First-principles data

When MnHfB2O6 [R-3] (double counting: following, kelvin: 600) is calculated with PBEsol+DMFT at 600 K with no U on the anions, the share of the density of states projected onto magnetic ions at the poorer gap edge in dynamical mean-field theory (0 if there is no gap or a wide band sets it) is 0.0 %.
When V2SnSb3 [Cmcm] is calculated with r²SCAN, the crystallographic density Dx is 7.73 g/cm3, the cohesive energy Ec is 3.49 eV/atom and the total DOS at the Fermi energy is 0.42 per eV per atom.
When LiAsTe2 [Cc] is calculated with r2SCAN+rVV10, the crystallographic density Dx is 5.22 g/cm3, the decomposition energy (negative if stable) is 25 meV/atom and the cohesive energy Ec is 2.84 eV/atom.
We ran r²SCAN on Ni2VTiSb2 [I-42d] and found that its crystallographic density Dx is 7.35 g/cm3, its decomposition energy (negative if stable) is 61 meV/atom, its cohesive energy Ec is 4.38 eV/atom and its total DOS at the Fermi energy is 0.18 per eV per atom.